First-principles data

Q: What does DFT (r2SCAN) give for BaBr4 (space group P-1)?
A: The Eg (r2SCAN, no SOC) is 2.13 eV.

Q: What does DFT (r2SCAN) give for C20H22Br2I2N8O4S2 (space group P-1)?
A: The Eg (r2SCAN, no SOC) is 2.47 eV.

Q: What does DFT (r2SCAN) give for Fr2PCl7 (space group Fm-3m)?
A: The Eg (r2SCAN, no SOC) is 1.29 eV.

Q: What does DFT (r2SCAN) give for CHKN2 (space group P2_12_12_1)?
A: The Eg (r2SCAN, no SOC) is 4.50 eV.

Q: What does DFT (r2SCAN) give for CsK2PdF5 (space group P4/mbm)?
A: The Eg (r2SCAN, no SOC) is 2.77 eV.

Q: What does DFT (r2SCAN) give for NaBaPtH3 (space group P6_3/mmc)?
A: The Eg (r2SCAN, no SOC) is 1.38 eV.

Q: What does DFT (r2SCAN) give for InNb(PO4)2(SO4) (space group Cc)?
A: The Eg (r2SCAN, no SOC) is 3.20 eV.

Task: estimate the DFT (r2SCAN) result for ZnSiN2 (space group I-42d).
Answer: Eg (r2SCAN, no SOC) 3.76 eV

Q: What does DFT (r2SCAN) give for Ca11GaSb9 (space group Iba2)?
A: The Eg (r2SCAN, no SOC) is 1.15 eV.

Q: What does DFT (r2SCAN) give for LaBi2O4F (space group P4/mmm)?
A: The Eg (r2SCAN, no SOC) is 1.49 eV.

Task: estimate the DFT (r2SCAN) result for C12H17NO3 (space group P-1).
Answer: Eg (r2SCAN, no SOC) 4.79 eV